Computed values

DFT (r2SCAN) predicts that Sc4RhPd2Au (R-3m) has a cell volume per atom of 18 Å³/atom.

r2SCAN+rVV10 predicts that SrCaSb (I4/mmm) has a one-dimensional rms displacement of Sr atoms at 298 K of 0.110 Å, a one-dimensional rms displacement of Ca atoms at 298 K of 0.108 Å and a one-dimensional rms displacement of Sb atoms at 298 K of 0.098 Å.

r2SCAN+rVV10 gives amorphous hafnium aluminum zirconium oxynitride (Al/(Hf+Al+Zr) = 0.11, Zr/(Hf+Al+Zr) = 0.09, N/(N+O) = 0.19) (remark: a learned potential made the glass) a density ρ of 8.76 g/cm^3.

DFT (PBEsol) gives Cd5SeTe4 (R3m) (-2% biaxial strain in the (0001) plane) a lowest zone-centre optic mode frequency (negative when imaginary) of 20.12 cm^-1.

r2SCAN+rVV10 with HSE06 band edges predicts that Al on the Ge site (Al_Ge) in α-GeSe (Pnma) has an unpaired electron count at charge +1 of 0.00, an unpaired electron count at charge 0 of 1 and an unpaired electron count at charge -1 of 0.00.

DFT (r2SCAN) predicts that TaNb6Ga (Pm-3) has a L* value of 83, a CIELAB a* (+ red, − green) of 0.00, a yellowness (b*) of 3 and a CIE 1976 a,b chroma of 3.

DFT (r2SCAN) predicts that PtAu3 (R-3m) has a N(E) within ~0.4 eV of EF of 0.369 states/eV per atom.

DFT (r2SCAN) gives ScZnAlO4 (R3m) (remark: doubtful) a hole effective mass (harmonic mean over directions) of 1.857 m0.

r2SCAN+rVV10 predicts that C18H20MnN4O6S2 (P-1) has a first-neighbor distance r(H–O) of 0.98 Å, a first-neighbor distance r(H–C) of 1.08 Å, a first-neighbor distance r(N–C) of 1.19 Å, a first-neighbor distance r(C–O) of 1.25 Å, a minimum C–C interatomic distance of 1.37 Å and a first-neighbor distance r(C–S) of 1.62 Å.

PET-MAD-S 1.6 (machine-learned potential) gives SnGe6S2Se5 (C2/m) a VRH shear modulus G of 30.12 GPa, a Young's modulus E in the Hill approximation of 72.44 GPa, a Voigt-Reuss-Hill Poisson ratio ν_VRH of 0.203, a polycrystalline longitudinal elastic wave velocity vl of 3.928 km/s, a vt (polycrystal) of 2.399 km/s and a Debye temperature ΘD from the average sound velocity of 277.5 K.

DFT (r2SCAN) predicts that HfCu2Ag (Fm-3m) has a mean net atomic charge of Hf from Bader analysis of 1.63 e, a mean net atomic charge of Cu from Bader analysis of -0.53 e and a mean net atomic charge of Ag from Bader analysis of -0.56 e.

r2SCAN+D3(BJ) predicts that MgIn2Se4 (I-4) has a relative energy vs. the R-3m polymorph of 6.46 meV atom⁻¹.

r2SCAN+rVV10 shifted to the HSE06 gap predicts that Bi2TeSe2 (Immm) has a calculated onset–gap separation (E_onset − E_gap) of 0.16 eV, an absorption threshold for vertical transitions at α = 10 μm⁻¹ of 1.28 eV, a 589 nm absorption coefficient due to k-conserving transitions of 74 per μm and an ideal solar conversion efficiency of a 0.5 micron thick PV cell without phonon-assisted absorption of 20.6 %.

r2SCAN+rVV10 gives nasonite (Ca4Pb6Si6O21Cl2) a total magnetic moment per atom of 0.0 μB/atom.

MACE-MPA-0 (machine-learned potential) predicts that HfRuCoGa (F-43m) has an E_form of -0.5 eV per atom.

r2SCAN+SOC gives Cu2HgSiTe3Se (Cm) (remark: The undoped crystal's own electrons and holes change the coefficient by 10 μV/K or more up to 10¹⁸ per cm³ at 300 K, up to 10¹⁹ at 600 K and up to 10²⁰ at 900 K, and the second set's often at heavier doping and lower temperature too. Those values, of which some even have their sign reversed, hang on the gap, and on giving electrons and holes the same relaxation time. r2SCAN usually makes a gap too narrow. HSE06 gives these bands a gap of 0.59 eV) an intrinsic electrical conductivity in the most conductive direction divided by the relaxation time at 300 K of 0.28 ×10¹⁸ per Ω m s, an intrinsic electrical conductivity in the most conductive direction divided by the relaxation time at 600 K of 1.4 ×10¹⁸ per Ω m s, an intrinsic electrical conductivity in the most conductive direction divided by the relaxation time at 900 K of 3.5 ×10¹⁸ per Ω m s, an undoped σ/τ along the second-best conducting axis at 300 K of 0.22 ×10¹⁸ per Ω m s, an undoped σ/τ along the second-best conducting axis at 600 K of 1.2 ×10¹⁸ per Ω m s and an undoped σ/τ along the second-best conducting axis at 900 K of 2.8 ×10¹⁸ per Ω m s.

r2SCAN+rVV10 with HSE06 band edges gives a Hg vacancy (V_Hg) in Mg2HgTe3 (Cc) (remark: further charges may be stable) an unpaired electron count at charge +2 of 0.00, an unpaired electron count at charge -1 of 1 and an unpaired electron count at charge -2 of 0.00.

r2SCAN+rVV10 with HSE06 band edges predicts that a CaF2 (110)/TeO3 (01-12) heterostructure, coincidence cell 3 has a VBM of CaF2 relative to TeO3 of 1.57 eV and a CBM of CaF2 relative to TeO3 of 7.92 eV.

the RPA on formation and cohesion (on r2SCAN's orbitals) predicts that ZrAl4C4 (P-3m1) has a cohesive energy E_coh from ACFDT-RPA of 5.71 eV per atom.

DFT (r2SCAN) gives Ba2PdCuAl4 (Amm2) a resistivity–mean free path product along the worst axis of 27.4 ×10⁻¹⁶ Ω m².

DFT (PBEsol) gives Mg2SiO4 (P-3m1) (uniaxial [11-20] strain of +3.6%) a calculated Eg^dir of 4.574 eV. In experiments on unstrained Mg2SiO4 (forsterite, Pnma), the band gap is 8.8 eV.

DFT (r2SCAN) predicts that ZrPd2Al3 (P6/mmm) (remark: metallic, and in good metals electrons carry most of the heat) has a B/G of 1.77, a longitudinal sound velocity of 6.28 km/s, a transverse sound velocity of 3.56 km/s, an average elastic wave velocity vm of 3.96 km/s, a Debye temperature (ΘD) of 464 K and a glass limit of κ_lat of 1.2 W/(m K).

HSE06+SOC gives mobile electrons in eta-Ta2N3 (Pnma) a thermopower at 300 K for a doping level of 1e+18 cm⁻³ of 6 μV/K, a thermopower at 300 K for a doping level of 1e+19 cm⁻³ of 6 μV/K, a thermopower at 300 K for a doping level of 1e+20 cm⁻³ of 6 μV/K and a thermopower at 300 K for a doping level of 1e+21 cm⁻³ of 8 μV/K.

r2SCAN+rVV10 predicts that Ge4Te2SeS (Fmm2) has an occupation n_4s per Ge atom of 1.9, a mean energy of the filled germanium 4s states measured from the Fermi level of -7.58 eV, an occupation n_4p per Ge atom of 2.1, an occupation n_5s per Te atom of 1.7, a mean energy of the filled tellurium 5s states measured from the Fermi level of -11.87 eV and an occupation n_5p per Te atom of 4.0.

DFT (r2SCAN) gives SrAg2Au10 (Fmmm) a 4d-projected local density of states at the Fermi level per eV per strontium atom of 0.25, a 4d-projected local density of states at the Fermi level per eV per silver atom of 0.046 and a 5d-projected local density of states at the Fermi level per eV per gold atom of 0.062.

r2SCAN+rVV10 predicts that Y3As2 (P-3m1) has an average Bader volume of Y of 22.8 Å3 and an average Bader volume of As of 34.0 Å3.

DFT (r2SCAN) predicts that MgCu8Zn2 (Immm) has a R at λ = 450 nm of 60 %, a R at λ = 550 nm of 82 %, a R at λ = 633 nm of 89 % and a R at λ = 650 nm of 90 %.

HSE06+SOC predicts that electrons in Hf3Pd4As4 (Pm) has a thermopower at 300 K for a doping level of 1e+18 cm⁻³ of -13 μV/K, a thermopower at 300 K for a doping level of 1e+19 cm⁻³ of -13 μV/K, a thermopower at 300 K for a doping level of 1e+20 cm⁻³ of -15 μV/K and a thermopower at 300 K for a doping level of 1e+21 cm⁻³ of -14 μV/K.

DD-r2SCANH with spin-orbit coupling gives Ba3Lu2In2O9 (R32) a calculated band gap of 4.8 eV.

DFT (r2SCAN) gives the AuCu3-type YIn3 (211) surface (Pm-3m) a surface energy of 0.8 J/m^2.

DFT (r2SCAN) predicts that La2Fe9Al (Cmmm) has a cell volume per atom of 16 Å³/atom.

DFT (r2SCAN) gives Li15Au4 (I-43d) a real dielectric function ε1(633 nm) of -15 and an imaginary part of the dielectric constant at a wavelength of 633 nm of 8.3.